Computed values

The point defect Si_In in In₂Si₂O₇ in C2/m, monoclinic was studied in r²SCAN with HSE06 band edges (remark: further charges may be stable), where its ZPL for capture of a valence-band hole (initial charge state 0) equals 4.13 eV, its E_rel (h⁺ capture at q = 0) equals 1.27 eV, its average phonon energy for hole capture in charge state 0 equals 63 meV, its lower-bound estimate of the Huang–Rhys parameter S for hole trapping in charge state 0 equals 20.2, its ΔEb (classical, nonradiative hole capture, q = 0) equals 1.61 eV and its Eem (radiative h⁺ capture, initial charge 0) equals 2.86 eV.
Within r²SCAN with HSE06 band edges, the point defect Li_Ca in CaSc₂O₄ in Fd3̄m, cubic is found to have a zero-phonon line (ZPL) for electron capture at q = 0 of 4.52 eV, a reorganisation energy λ for electron capture by a centre of charge 0 of 1.27 eV, a ⟨ħω⟩ (e⁻ capture, initial q = 0) of 57 meV, a lower bound on the Huang–Rhys factor S for electron capture in charge state 0 of 22.2, a classical ΔEb for nonradiative electron capture at charge 0 of 2.08 eV and a luminescence band maximum for radiative capture of an electron by the defect with charge 0 of 3.25 eV.